LDA predicts that a neutral Mg(In) center (site 1 of 2) in Mg3In2SnO8 [Cm] (28 atoms/cell) has a total spin magnetic moment of the cell of 1 μ_B and a maximum spin magnetic moment on a single atom of 0.178 μ_B.
HSE06 predicts that a neutral Co(i) center in HfCoAl2 [P4/mmm] (32 atoms/cell) (remark: doubtful) has a total spin magnetic moment of the cell of 7.783 μ_B.
PBEsol predicts that an Ir(Co) center (next to 7 Si) in Ru3Co5Si8 [R3] (1/10 substitution) (remark: doubtful) has a total spin magnetic moment of the cell of 1.847 μ_B.
MS-B86bl predicts that C substituting for Ge in orthorhombic CuGeO3 [Pmma] (1 in 6) (remark: not the ground state) has a total spin magnetic moment of the cell of 1.918 μ_B and a maximum spin magnetic moment on a single atom of 0.662 μ_B.
PBEsol gives a Sc(Ta) center in orthorhombic LaTaO4 (1/4 substitution) a total spin magnetic moment of the cell of 1.997 μ_B and a maximum spin magnetic moment on a single atom of 0.586 μ_B.
AM05 predicts that a N(O) center (1-fold site) in SrCaS2O8 [P-3m1] (1/24 substitution) has a total spin magnetic moment of the cell of 1 μ_B and a maximum spin magnetic moment on a single atom of 0.492 μ_B.
PBEsol gives a Ge(As) center in BaTiAs2O8 [C2/m] (1/8 substitution) a total spin magnetic moment of the cell of 0.988 μ_B and a maximum spin magnetic moment on a single atom of 0.308 μ_B.
PBEsol gives an In(Sn) center (next to 6 S) in Sn3PtS7Se [Cm] (1/6 substitution) (remark: doubtful) a total spin magnetic moment of the cell of 0.180 μ_B and a maximum spin magnetic moment on a single atom of 0.039 μ_B.
PBEsol predicts that a Sb(Se) center in AgCd2GaSe4 [I-42m] (1/16 substitution) (remark: doubtful) has a total spin magnetic moment of the cell of 0.333 μ_B and a maximum spin magnetic moment on a single atom of 0.073 μ_B.
r2SCAN predicts that a neutral H(i) center in K2HN3C3O3 [Cmcm] (24 atoms/cell) has a total spin magnetic moment of the cell of 1 μ_B and a maximum spin magnetic moment on a single atom of 0.319 μ_B.
r2SCAN+rVV10 predicts that a neutral V(Ti) center in TiCoPtAl [R3m] (32 atoms/cell) (remark: doubtful: the moment doesn't fit the electron count, so bands are partly filled on this k-mesh) has a total spin magnetic moment of the cell of 0.963 μ_B and a maximum spin magnetic moment on a single atom of 1.732 μ_B.
r2SCAN+D3(BJ) predicts that a Cu(In) center (site 1 of 2) in InVO4-I (1/4 substitution) has a total spin magnetic moment of the cell of 2 μ_B and a maximum spin magnetic moment on a single atom of 1.009 μ_B.